CrW₄ in I4/m; DFT (r2SCAN); volume-specific absorption cross-section σ_abs/V of a small sphere in H₂O (400–700 nm): 9.9 μm²/μm³; volume-specific absorption cross-section σ_abs/V of a small sphere in H₂O (700–1350 nm): 4.6 μm²/μm³
ZnAl2TeSe3 in P1, electrons; r2SCAN + spin-orbit coupling; S (300 K, doping 1e+18 cm⁻³): -326 μV/K; S (300 K, doping 1e+19 cm⁻³): -151 μV/K; S (300 K, doping 1e+20 cm⁻³): -62 μV/K
MnNa₄Cl₆F in I4̄m2; r2SCAN+U+rVV10 shifted to the HSE06 gap; calculated excess of the optical onset over the energy gap: 0.09 eV; direct-transition absorption onset at α = 10 × 10⁴ cm⁻¹: 2.75 eV; optical absorption coefficient for vertical transitions at a wavelength of 589 nm: 0.00 per μm; maximum theoretical PV efficiency for a 0.5-micrometer-thick absorber (direct absorption only): 17.7 %
NaLiCO3 in P-62m; r2SCAN shifted to the HSE06 gap; direct-transition absorption onset at α = 1 × 10⁴ cm⁻¹: 7.57 eV; calculated excess of the optical onset over the energy gap: 1.26 eV; direct-transition absorption onset at α = 10 × 10⁴ cm⁻¹: 8.19 eV; optical absorption coefficient for vertical transitions at a wavelength of 589 nm: 0.00 per μm; maximum theoretical PV efficiency for a 0.5-micrometer-thick absorber (direct absorption only): 0.0 %
Cu₃Ca₂O₅ in Cmmm, at 300 K; DFT (r2SCAN); κ_ph ∥ a: 8.5 W/mK; κ_ph ∥ b: 6.3 W/mK; κ_lat (c axis): 5.0 W/mK
GaInAg₂S₄ in I4̄; self-consistent phonons (a learned potential corrected by r2SCAN, on DFT's structure as the potential relaxed it when warm); onset temperature of phonon stability (SCPH, ML potential corrected to r²SCAN): 0.0 K; anharmonicity score at 300 K for classical nuclei from SCPH with an r²SCAN-corrected ML potential: 0.28; lowest cell-doubling ω_static (SCPH, 300 K, r2SCAN-corrected MLP): 31 cm⁻¹; static ω(Γ) of the lowest optical branch at T = 300 K (SCPH, ML potential corrected to r2SCAN): 31 cm⁻¹; lowest optical phonon frequency at q = 0 in the static limit, if the mode is polar, at 300 K from SCPH with a machine-learned potential corrected to r2SCAN: 31 cm⁻¹; lowest static phonon frequency in the supercell at 300 K (SCPH, r2SCAN-corrected potential): 26 cm⁻¹
P4/mmm NbIr(101) on R-3c Al2O3(0001); r2SCAN+rVV10 with HSE06 band edges (remark: this method failed a lab check: a barrier's change between two metals on one substrate); n-type Schottky barrier height: 4.27 eV; p-type Schottky barrier height: 3.92 eV
RuCoCaGe₂ in I4̄m2; DFT-PBEsol; bulk modulus B: 112 GPa
W₅Ge₃ in I4/mcm, (101) slab, terminated by W over Ge; DFT (r2SCAN); direction-averaged surface stress (tensile positive): 3.9 N/m
InRu₃Sc₂ in Cmmm; HSE12s; calculated band-gap energy: 0.00 eV
Ti₂In₂O₇ in C2/m, Nb_Ti center; r2SCAN with HSE06 band edges (remark: further charges may be stable); no. of unpaired electrons for defect charge +1: 0.00; no. of unpaired electrons for defect charge 0: 1
ZnNbSi in Cmcm; DFT (r2SCAN); magnetic moment per atom: 0.00 μB per atom